Within r2SCAN+U, La3MoO6 in R-3 (remark: the magnetic order is undecided) is found to have a magnetic moment of 0.00 μB per formula unit. Within DFT (r2SCAN), Na7YSeS in P3m1 is found to have a magnetic moment of 0.00 μB per formula unit. Within r2SCAN+rVV10, Rb3MgPa3S8 in R-3m is found to have a magnetic moment of 4.00 μB per formula unit. Within r2SCAN+rVV10, Cr2PdTe6 in P-31m (remark: other calculations of this phase find no net moment) is found to have a magnetic moment of 5.32 μB per formula unit. Within r2SCAN+U+rVV10, Fe2SbI8 in Cm is found to have a magnetic moment of 0.00 μB per formula unit. Within DFT (r2SCAN), Li3AlN2 in Ia-3 is found to have a magnetic moment of 0.00 μB per formula unit. Within DFT-PBEsol, Ba3Bi2O8 in R-3m is found to have a magnetic moment of 0.00 μB per formula unit. RaAl2Po4 in Cccm was studied in r2SCAN+rVV10, where its magnetic moment equals 0.00 μB per formula unit. Within r2SCAN+U, CaLa2VO6 in R-3 is found to have a magnetic moment of 1.0 μB per formula unit. Within DFT (r2SCAN), Co6Ge2P in P-62m is found to have a magnetic moment of 5.50 μB per formula unit. SnONH in Pnma was studied in HSE06+D3, where its magnetic moment equals 0.00 μB per formula unit. Within DFT (LDA), UFeGa5 in P4/mmm is found to have a magnetic moment of 0.00 μB per formula unit.